Simulation summary

At the PBE0 level, Sn7S5SeTe (space group R3m) shows a unit-cell volume (hexagonal axes, 42 atoms) of 1133 Å³.

At the PBEsol+D3(BJ) level, CdO (space group I4/m) shows a unit-cell volume (16 atoms) of 303.9 Å³.

According to MACE-MPA-0 (machine-learned potential), MnAu4Mg3 (space group I4/mmm) has a unit-cell volume of 282.2 Å³ and a number of atoms in the cell of 16.

According to r²SCAN+rVV10, Ga4SbAs3 (space group P-43m) has a unit-cell volume of 191.5 Å³ and a number of formula units Z of 1.

At the r²SCAN level, beta-Ni2As2O7 shows a unit-cell volume (Z = 2) of 253.4 Å³.

At the PET-OMat-S (machine-learned potential) level, Sc2In3AlN6 (space group Cm) shows a unit-cell volume (Z = 2) of 283.0 Å³.

At the r²SCAN level, V2PdN (space group Pmmn) shows a unit-cell volume of 92.40 Å³ and a number of atoms in the cell of 8.

According to r²SCAN+rVV10, Ni2Au2Se5 (space group P21/m) has a unit-cell volume (Z = 4) of 747.4 Å³ and a volume per atom of 20.76 Å³.

According to PBEsol, OsAl2 (space group Pnma) has a unit-cell volume of 167.1 Å³, a number of formula units Z of 4 and a volume per atom of 13.92 Å³.

According to r²SCAN+rVV10, MoTeCl3O2F3 (space group Cm) has a unit-cell volume of 367.4 Å³ and a number of atoms in the cell of 20.

At the vdW-DF2 level, Ag2HgSnS4 (space group I-42m) shows a unit-cell volume (16 atoms) of 445.8 Å³.

According to PBEsol, Y2Cu4As5 (space group I4/mmm) has a unit-cell volume of 378.7 Å³ and a number of formula units Z of 2.

According to PBE+D3(BJ), WMo2S6 (space group Cm) has a unit-cell volume of 310.3 Å³, a number of formula units Z of 2 and a volume per atom of 17.24 Å³.

According to PBE, Mg2TiSiO6 (space group R3) has a unit-cell volume (hexagonal axes) of 293.8 Å³, a number of formula units Z of 3 and a volume per atom of 9.794 Å³.

According to MS-PBEl, pyrite-type GeN2 (space group Pa-3) has a unit-cell volume (12 atoms) of 103.4 Å³.

At the r²SCAN level, MoNb2Ru3 (space group P4/mmm) shows a unit-cell volume of 92.47 Å³ and a number of formula units Z of 1.

According to PET-OMAD-S (machine-learned potential), CaMgGa4 (space group P6/mmm) has a unit-cell volume of 116.0 Å³ and a number of atoms in the cell of 6.

At the SOGGA level, BaCuAg (space group Amm2) shows a unit-cell volume (6 atoms) of 153.8 Å³.

At the PBEsol level, Li2HfSSe2 (space group C2/m) shows a unit-cell volume of 486.3 Å³ and a number of atoms in the cell of 24.

At the r²SCAN level, ZrFeSb (space group Pnma) shows a unit-cell volume of 222.8 Å³ and a number of atoms in the cell of 12.

According to PBE, B3 AlSb has a unit-cell volume (8 atoms) of 241.1 Å³ and a volume per atom of 30.14 Å³.

According to r²SCAN, SrZrAg2 (space group P4/mmm) has a unit-cell volume of 96.69 Å³ and a number of formula units Z of 1.

According to PBEsol, In2AlP3 (space group Cmcm) has a unit-cell volume of 455.9 Å³ and a number of formula units Z of 4.

At the LDA level, BaSr (space group Pm-3m) shows a unit-cell volume of 102.6 Å³, a number of atoms in the cell of 2 and a volume per atom of 51.32 Å³.